Q: What does r²SCAN give for strontium oxide (SrO) [#194] (starting from the P63/mmc structure)?
A: The lowest optical-branch frequency at the BZ center (negative for an imaginary mode) is 123.0 cm-1, the average linear thermal expansion coefficient at 300 K is 9.433 ppm/K, the basal-plane linear expansion coefficient α⊥ at 300 K is 7.711 ppm/K, the linear thermal expansivity along c at 300 K is 12.88 ppm/K, the Grüneisen coefficient at a temperature of 300 K is 1.186 and the heat capacity at constant pressure (300 K) is 44.62 J/(mol K).
As measured, SrO (Fm-3m) has a Grüneisen parameter of 1.74 and a heat capacity of 44.5 J/(mol K) (298.15 K). As measured, SrO (cubic, Fm-3m) has a linear thermal expansion coefficient of 13.53 10⁻⁶/K (298 to 1273 K) and a linear thermal expansion coefficient of 13.5 10⁻⁶/K (293 to 923 K).

Q: What does PET-OMAD-S (machine-learned potential) give for SnPb2SiO8 [C2/m]?
A: The lowest optical-branch frequency at the BZ center (negative for an imaginary mode) is 65.11 cm-1, the average linear thermal expansion coefficient at 300 K is 6.059 ppm/K, the Grüneisen coefficient at a temperature of 300 K is 1.099, the heat capacity at constant pressure (300 K) is 228.7 J/(mol K) and the standard entropy at 298.15 K is 231.0 J/(mol K).

Q: What does GGA-PBEsol give for Mg3GeN [Pm-3m]?
A: The lowest optical-branch frequency at the BZ center (negative for an imaginary mode) is 163.6 cm-1, the average linear thermal expansion coefficient at 300 K is 13.94 ppm/K, the Grüneisen coefficient at a temperature of 300 K is 1.479, the heat capacity at constant pressure (300 K) is 111.30 J/(mol K) and the standard entropy at 298.15 K is 127.35 J/(mol K).

Q: What does PET-OMAD-S (machine-learned potential) give for Y3AlO (yttrium aluminum oxide) [#221]?
A: The lowest optical-branch frequency at the BZ center (negative for an imaginary mode) is 152.1 cm-1, the average linear thermal expansion coefficient at 300 K is 10.78 ppm/K, the Grüneisen coefficient at a temperature of 300 K is 1.476, the heat capacity at constant pressure (300 K) is 114.50 J/(mol K) and the standard entropy at 298.15 K is 147.65 J/(mol K).